MgZnO2 in Cm by PET-OMat-S (machine-learned potential) -> unit cell volume (24 atoms) 295.5 Å³
r-boron nitride by r²SCAN+rVV10 -> unit cell volume (hexagonal axes) 52.83 Å³, number of atoms in the cell 6
PdRh2 in I4/mmm by PET-OMat-S (machine-learned potential) -> unit cell volume (Z = 2) 86.84 Å³
AuInTe2 in P3m1, trigonal by DFT-PBEsol -> unit cell volume (Z = 1) 130.9 Å³
CuGa5Te8 in P-42m, tetragonal by r²SCAN+rVV10 -> unit cell volume (Z = 1) 416.1 Å³, volume per atom 29.72 Å³
Bi3AsAl4O12 in R3m, rhombohedral by DFT-PBE -> unit cell volume (hexagonal axes) 696.7 Å³, number of formula units Z 3
half-Heusler VCoSb by DFT-r2SCAN -> unit cell volume 196.3 Å³, number of atoms in the cell 12
Ba3Ag8Zn3 in Immm, orthorhombic by DFT-r2SCAN -> unit cell volume (28 atoms) 665.6 Å³, volume per atom 23.77 Å³
Y2Pt in Pnma, orthorhombic by DFT-r2SCAN -> unit cell volume (Z = 4) 302.3 Å³, volume per atom 25.19 Å³
CaOsN3 in Cmcm by PET-OMat-S (machine-learned potential) -> unit cell volume (20 atoms) 279.4 Å³
YTeBr in Pmmn, orthorhombic by DFT (LDA) -> unit cell volume 193.3 Å³, number of atoms in the cell 6, volume per atom 32.22 Å³
yttrium palladium borocarbide in I4/mmm, tetragonal by DFT-r2SCAN -> unit cell volume (Z = 2) 151.9 Å³
La2TiVO6 in P4/mmm, tetragonal by DFT-PBE -> unit cell volume 121.8 Å³, number of formula units Z 1
In2AlAs2Sb in P3m1, trigonal by DFT-PBEsol -> unit cell volume 170.3 Å³, number of atoms in the cell 6
CaTaB4 in Pbam, orthorhombic by DFT-r2SCAN -> unit cell volume (Z = 4) 265.0 Å³
HgCd3Te4 in Amm2, orthorhombic by Stillinger-Weber (force field) -> unit cell volume 542.5 Å³, number of formula units Z 2